Ag6AuIn2 (space group C2/m, #12); r²SCAN; calculated band gap with spin-orbit coupling 0.00 eV
Ni3PtSi4 (space group P21/m, #11); r²SCAN; calculated band gap with spin-orbit coupling 0.00 eV
V12CrSn3 (space group Pmmm); r²SCAN; calculated band gap with spin-orbit coupling 0.00 eV
BaCuCmSe3 (space group Cmcm); r²SCAN+rVV10; calculated band gap with spin-orbit coupling 1.20 eV
Cu4Sn4Ti3 (space group Immm, #71); r²SCAN; calculated band gap with spin-orbit coupling 0.00 eV
La2S5Sb (space group Pbam, #55); HSE06; calculated band gap with spin-orbit coupling 0.00 eV
Au2MnPd8 (space group C2/m, #12); r²SCAN; calculated band gap with spin-orbit coupling 0.00 eV
Ho4IrIn (space group F-43m); r²SCAN (remark: 4f levels left out); calculated band gap with spin-orbit coupling 0.00 eV